Computed values

Ca3Au8Bi [R3m] by r2SCAN => width of the hyperbolic region 0.00 eV, average interband ε₂ between 800 and 2500 nm 55
YAuAl [P-62m, hexagonal] by r2SCAN => width of the hyperbolic region 0.00 eV, average interband ε₂ between 800 and 2500 nm 27
Y2RuCu3Ga4 [P-4m2, tetragonal] by r2SCAN => width of the hyperbolic region 0.00 eV, average interband ε₂ between 800 and 2500 nm 48
LaY3Au4 [R-3m] by r2SCAN => width of the hyperbolic region 0.00 eV, average interband ε₂ between 800 and 2500 nm 33
ScZrCu10 [Pmmm, orthorhombic] by r2SCAN => width of the hyperbolic region 0.00 eV, average interband ε₂ between 800 and 2500 nm 49
Y2Cu3Zn [Cm, monoclinic] by r2SCAN => width of the hyperbolic region 0.00 eV, average interband ε₂ between 800 and 2500 nm 49
HgOsO4 [C2/c, monoclinic] by r²SCAN+rVV10 => width of the hyperbolic region 1.31 eV, average interband ε₂ between 800 and 2500 nm 11
YMg5Pt [Cmcm] by r2SCAN => width of the hyperbolic region 0.00 eV, average interband ε₂ between 800 and 2500 nm 59
CuAu-type MgIn by r2SCAN => width of the hyperbolic region 0.10 eV, average interband ε₂ between 800 and 2500 nm 16
BaAg3 [R-3m, rhombohedral] by r2SCAN => width of the hyperbolic region 0.00 eV, average interband ε₂ between 800 and 2500 nm 34
YMgNi2 [Amm2, orthorhombic] by r2SCAN => width of the hyperbolic region 0.00 eV, average interband ε₂ between 800 and 2500 nm 42
BaAg2In2 [C2/c, monoclinic] by r2SCAN => width of the hyperbolic region 0.00 eV, average interband ε₂ between 800 and 2500 nm 39
Y5GeSe5 [C2/m, monoclinic] by r²SCAN+rVV10 => width of the hyperbolic region 0.00 eV, average interband ε₂ between 800 and 2500 nm 2.0
Hf4Ni3Ir [Pmm2, orthorhombic] by r2SCAN => width of the hyperbolic region 0.00 eV, average interband ε₂ between 800 and 2500 nm 45
Nb2W3Mo4 [P-3m1] by r2SCAN => width of the hyperbolic region 0.00 eV, average interband ε₂ between 800 and 2500 nm 41
NiPdAs [Pnma, orthorhombic] by r2SCAN => width of the hyperbolic region 0.00 eV, average interband ε₂ between 800 and 2500 nm 35